Calculated properties

trigonal MgRh3In2 (P-3m1) was studied in r2SCAN, where its ρ0 × λ (∥ c) equals 29.95 10⁻¹⁶ Ω m².